Simulation summary

Within DFT-r2SCAN, Ca6Cu2Sn (space group Immm) is found to have an unscreened plasma frequency of 1.71 eV, a root-mean-square Fermi velocity of 2.68 ×10⁵ m/s, a ρλ of 49.2 ×10⁻¹⁶ Ω m², a lowest plasma frequency ω_p of 1.60 eV, a highest plasma frequency ω_p in any direction of 1.77 eV and a resistivity × MFP along the best axis of 44.4 ×10⁻¹⁶ Ω m².

Hf2Si3C4Ge (space group R3m) (at 6 GPa) was studied in PET-OMat-S (machine-learned potential) (remark: without LO-TO splitting), where its highest phonon wavenumber at q = 0 (without LO–TO splitting) equals 817 cm^-1.

A (100)-oriented surface of tetragonal YIr2GaSi (space group P4/nmm, #129) (4.1 Å film) was studied in DFT-PBEsol, where its work function Φ equals 4.23 eV.

orthorhombic Sr18NiTi6Ge2O36 (space group Fmmm, #69) was studied in DFT-r2SCAN (remark: without LO-TO splitting), where its highest phonon wavenumber at q = 0 (without LO–TO splitting) equals 826 cm^-1.

W on Sn's site in Cu6SnWS8 (space group F-43m) was studied in r²SCAN with HSE06 band edges (remark: further charges may be stable), where its no-phonon line energy for hole trapping by the defect in charge state 0 equals 0.99 eV, its reorganisation energy λ for hole capture by a centre of charge 0 equals 0.08 eV, its PL peak position for radiative hole capture by the 0 charge state equals 0.91 eV and its emission linewidth at 300 K for hole capture by the 0 charge state equals 0.15 eV.

NdTe3 (space group Cmcm) was studied in BEEF-vdW, where its total magnetic moment per atom equals 0.77 μB/atom.

monoclinic KAm2NbO6 (space group C2/m, #12) was studied in DFT-HSE06, where its computed band gap equals 2.95 eV.

A N substitutional on O (N_O) in monoclinic barium disilicate (site 8f at 0.24 0.44 0.78, in the growth that favours it most) was studied in r²SCAN with HSE06 band edges, where its energy of formation for net charge +1 with the electron chemical potential at the VBM equals 1.73 eV, its energy of formation for net charge 0 with the electron chemical potential at the VBM equals 2.60 eV and its energy of formation for net charge -1 with the electron chemical potential at the VBM equals 5.24 eV.

Within r²SCAN + spin-orbit coupling, tetragonal CoRhGe (space group P4/nmm, #129) is found to have a MAE density of 0.22 MJ/m³, a magnetic anisotropy energy (MAE) of 0.054 meV per magnetic atom, an anisotropy field B_a of 1.1 T, a κ (magnetic hardness) of 1.05, an upper limit of the energy product of 50 kJ/m³ and a μ₀M_spin of 0.50 T.

Within DFT-r2SCAN, cubic Sc3Ga5O12 (space group Ia-3d, #230) is found to have a B/G ratio of 2.11, a longitudinal sound velocity v_L of 7.51 km s⁻¹, a speed of sound (transverse waves) of 4.05 km s⁻¹, a mean sound speed of 4.52 km s⁻¹, a Debye temperature θ_D of 611 K and a minimum lattice contribution to the thermal conductivity of 1.8 W/(m·K).

tetragonal Rb2CaCl2I2 (space group I4/mmm, #139) was studied in DFT-PBEsol, where its elastic tensor component C13 equals 5.73 GPa, its elastic tensor component C33 equals 27.54 GPa, its elastic tensor component C44 equals 3.69 GPa, its isotropic Poisson ratio (VRH) equals 0.295, its longitudinal sound velocity v_l (polycrystalline) equals 2.827 km s⁻¹ and its isotropic aggregate V_S equals 1.524 km s⁻¹.

orthorhombic AgHg2BS4 (space group Pmn21, #31) was studied in HSE06 + spin-orbit coupling, where its undoped thermopower at 900 K with ∇T along a equals -738 μV K⁻¹, its Seebeck coefficient S_b of the undoped material at 900 K equals -660 μV K⁻¹ and its undoped c-axis Seebeck coefficient at 900 K equals -761 μV K⁻¹.

CrPSe3 (space group C2/m) was studied in rev-vdW-DF2, where its volume per atom equals 21.8 Å^3/atom.

Within HSE06 + spin-orbit coupling, electrons in orthorhombic In3GaF6 (space group Fmmm, #69) is found to have a peak relaxation-time-normalized power factor at 300 K of 18 ×10¹⁰ W/(m K² s), a peak relaxation-time-normalized power factor at 600 K of 48 ×10¹⁰ W/(m K² s) and a peak relaxation-time-normalized power factor at 900 K of 74 ×10¹⁰ W/(m K² s).

monoclinic Rb4P2S6·6H2O (space group P21/c, #14) was studied in DFT-r2SCAN, where its single-crystal elastic constant C46 equals 1.4 GPa.

NpTi2O6 (space group C2/m) was studied in DFT-r2SCAN, where its maximum magnetic moment on an individual atom equals 2.60 μB and its spontaneous magnetization equals 0.00 T.

Within r²SCAN+U, double perovskite Ba2CoReO6 is found to have a volumetric mass density of 7.71 g/cm^3 and an E_compound − E_competing phases of 12 meV atom⁻¹.

Within r²SCAN+rVV10, a-Ta15.9Zr9.5La6.3O68.3 (remark: a learned potential made the glass) is found to have a minimum thermal conductivity at 300 K (Cahill-Pohl model) of 0.83 W/(m·K), a Cahill–Pohl κ_min in the high-temperature limit of 0.91 W/(m·K), a longitudinal acoustic velocity of 4.51 km s⁻¹ and a transverse sound velocity v_t of 2.38 km s⁻¹.

Within DFT-HSE06, orthorhombic BaHgSnS4 (space group Pnn2, #34) is found to have a computed band gap of 2.98 eV. As measured, BaHgSnS4 (β, orthorhombic) has a band gap of 2.77 eV.

Within DFT-r2SCAN, orthorhombic Zr4TlC2 (space group Cmcm, #63) is found to have a computed band gap of 0.00 eV.

tetragonal Sr3Ta2O7 (space group I4/mmm, #139) was studied in r²SCAN, for the best-conducting or the mean polarisation, where its first plasmon energy E_p (best-conducting or mean polarisation) equals 2.25 eV.

Ga2VI8 (space group C2/m) was studied in r²SCAN+U+rVV10, where its E_hull equals 5 meV atom⁻¹, its volumetric mass density equals 4.74 g/cm^3 and its formation energy with SOC equals -0.587 eV per atom.

tetragonal Ba2NiGe2O7 (space group P-421m, #113) was studied in r²SCAN0, where its computed band gap equals 4.35 eV.

monoclinic Li2RuCdH6 (space group Cm, #8) was studied in DFT-r2SCAN, where its m* of holes at 5° from the c-axis equals 1.4 m_0, its b-axis hole effective mass equals 15 m_0 and its hole effective mass at 5° from the normal to the bc plane equals 27 m_0.